Calculated properties

crystal & space group & functional & remark & result \\
\hline
GaV4S8 & F-43m & RPBE & - & total spin moment 5.00 μB/formula unit \\
rhombohedral Ag3AuS2 & R-3m & r²SCAN+rVV10 & - & total magnetic moment 0.00 μB/formula unit \\
trigonal Si6Ti11V & P-31m & DFT-r2SCAN & the magnetic order is undecided & total magnetic moment 0.59 μB/formula unit \\
rhombohedral InNi2O6P & R3 & HSEsol & - & magnetic moment 0.00 μB/formula unit \\
tetragonal IrMnRhW & I-4m2 & DFT (LDA) & not the ground state & magnetic moment 2.27 μB/formula unit \\
tetragonal Mo2O6Ta & P4_2/mnm & DFT-r2SCAN & - & total magnetic moment 0.00 μB per formula unit \\
tongbaite (C2Cr3) & - & DFT-r2SCAN & in its own antiferromagnetic order & magnetic moment 0.00 μB/formula unit \\
orthorhombic Cl8K3Pu2 & Cmmm & r²SCAN+rVV10 & - & total spin moment 11.00 μB/formula unit \\
trigonal CaO8Zn7 & P3m1 & DFT-r2SCAN & - & net moment 0.00 μB/formula unit \\
Sr2ZrSe4 & Pbam & r²SCAN+rVV10 & - & net moment m per formula unit 0.00 Bohr magnetons \\
monoclinic MnS4Ti & C2/m & vdW-DF-cx & other calculations of this phase find no net moment & magnetic moment 2.90 μB per formula unit \\
orthorhombic AgNi5 & Cmmm & DFT (LDA) & another spin order may be lower & net moment 2.58 μB/formula unit \\
hexagonal BaLiRh & P6_3/mmc & DFT-PBE & - & magnetic moment 0.00 μB per formula unit \\
monoclinic AgAuTe4 & P2/c & r²SCAN+rVV10 & - & total magnetic moment 0.00 μB per formula unit \\
hexagonal LiMo3S3 & P6_3/m & DFT-r2SCAN & - & magnetic moment per formula unit 0.00 μB \\
monoclinic CuNa4O3 & Cc & DFT-PBEsol & - & total magnetic moment 1.00 μB per formula unit \\
tetragonal CrCuN2Rb & P-4m2 & DFT-PBEsol & another spin order may be lower & total magnetic moment per formula unit 1.97 μB \\
orthorhombic TaTe8V2W & Imm2 & r²SCAN+rVV10 & another spin order may be lower & magnetic moment 2.03 μB/formula unit \\
Sr2LaYFe2Al2O11 & P4/mmm & r²SCAN+U & - & total spin moment 0.00 μB per formula unit \\
CuNiW4O11Te2 & I-4m2 & DFT-r2SCAN & the magnetic order is undecided & net magnetic moment 0.28 μB/formula unit \\
UIrGa5 & P4/mmm & DFT-PBEsol & - & total spin moment per formula unit 0.00 μB \\
tetragonal O7RuSr3Ti & I4mm & DFT-PBE & doubtful & total spin moment 0.68 μB per formula unit \\
tetragonal As2Zn3 & P-42_1m & DFT-r2SCAN & - & net moment m per formula unit 0.00 Bohr magnetons \\
hexagonal Br3H4MnN & P6_3 & DFT-PBEsol & not the ground state & net magnetic moment 5.00 μB per formula unit \\
tetragonal CHf4N4V & I4mm & MS0 & doubtful: the cell isn't fully relaxed & total magnetic moment 0.04 μB per formula unit \\
orthorhombic Os2ReRu & Pmm2 & DFT-r2SCAN & - & net moment m per formula unit 0.00 Bohr magnetons \\
monoclinic As4MoTi & Cm & DFT-PBE & - & magnetic moment per formula unit 0.00 μB \\
trigonal AgAu2CoIn & P3m1 & PBEsol+SOC & another spin order may be lower & magnetic moment 1.43 μB per formula unit \\
monoclinic MgO5WZn & C2/c & DFT-r2SCAN & - & magnetic moment per formula unit 0.00 μB \\
orthorhombic FeGeNi & Cmcm & DFT-r2SCAN & - & magnetic moment per formula unit 2.65 μB \\
CoNiBe2 & Fm-3m & DFT-r2SCAN & - & magnetic moment per formula unit 0.00 μB \\
rhombohedral Cl6CsRe & R-3m & TPSS & another spin order may be lower & magnetic moment 2.0 μB/formula unit \\